Crystal & Symmetry & Case & Method & Remark & Result \\
\hline
SrBaSi4 & P6/mmm & - & OFR2 & doubtful: it includes the strain energy of another functional's geometry & formation enthalpy -0.38 eV per atom \\
MoRb2O2S2 & C2/c & T/K = 300 & r²SCAN+rVV10 & - & phonon thermal conductivity 0.92 W/mK; lattice thermal conductivity at a crystallite size of 100 nm 0.80 W/mK; thermal diffusivity of the lattice 0.63 mm²/s; ρc_v 1.45 MJ/(m³ K) \\
W4S7Se & Cm & - & rVV10 & without LO-TO splitting & highest phonon wavenumber at q = 0 (without LO–TO splitting) 413 cm-1 \\
tetragonal AlInP2(100) [zincblende (110)] with an orthorhombic SrV2O6(001) overlayer & - & - & r²SCAN+rVV10 with HSE06 band edges & - & barrier height for holes going from SrV2O6 to AlInP2 -2.92 eV; barrier height for electrons going from AlInP2 to SrV2O6 -0.90 eV \\